## brannerite-type ZnV<sub>2</sub>O<sub>6</sub>
DFT-r2SCAN results
unit cell volume: 197.3 Å³
number of atoms in the cell: 18
volume per atom: 10.96 Å³

## ordered Cd<sub>0.5</sub>Zn<sub>0.5</sub>S (space group P-4m2)
revPBE results
unit cell volume: 94.07 Å³
number of atoms in the cell: 4

## HfSeBr2 (space group C2/m)
rev-vdW-DF2 results
unit cell volume (Z = 4): 462.7 Å³

## Rh<sub>3</sub>Te<sub>8</sub> (space group R-3)
PW91 results
unit cell volume (hexagonal axes, 33 atoms): 838.4 Å³

## BiTaO<sub>4</sub> (space group P2/c)
DFT-r2SCAN results
unit cell volume: 160.6 Å³
number of formula units Z: 2

## Cs4Bi2O5 (space group Cm)
DFT-HSE06 results
unit cell volume: 639.3 Å³
number of formula units Z: 2

## W<sub>4</sub>IrPt<sub>3</sub> (space group Fmm2)
SG4 results
unit cell volume (32 atoms): 478.5 Å³

## PuMo<sub>2</sub>O<sub>7</sub> (space group Cmc2<sub>1</sub>)
DFT-r2SCAN results
unit cell volume: 511.2 Å³
number of formula units Z: 4

## MgCo4NiSi2 (space group P4/mmm)
DFT-PBEsol results
unit cell volume: 85.76 Å³
number of atoms in the cell: 8

## GaAlB<sub>3</sub>N<sub>5</sub> (space group R3m)
PET-OMat-S (machine-learned potential) results
unit cell volume (hexagonal axes, Z = 3): 239.3 Å³
volume per atom: 7.976 Å³

## Cu<sub>2</sub>HgGeSe<sub>3</sub>Te (space group Amm2)
DFT-r2SCAN results
unit cell volume: 787.3 Å³
number of atoms in the cell: 32

## Nd<sub>3</sub>GaTe<sub>2</sub> (space group Immm)
DFT-HSE06 results
unit cell volume (Z = 2): 369.8 Å³

## YPdCu<sub>2</sub> (space group Fm-3m)
DFT-r2SCAN results
unit cell volume (16 atoms): 263.0 Å³

## Co<sub>2</sub>N (space group Pbcn)
DFT-r2SCAN results
unit cell volume: 106.8 Å³
number of atoms in the cell: 12

## hcp Ir
DFT-PBEsol results
unit cell volume: 28.30 Å³
number of atoms in the cell: 2
volume per atom: 14.15 Å³

## TaRuTe<sub>4</sub> (space group Pmn2<sub>1</sub>)
r2SCAN+rVV10 results
unit cell volume: 623.3 Å³
number of atoms in the cell: 24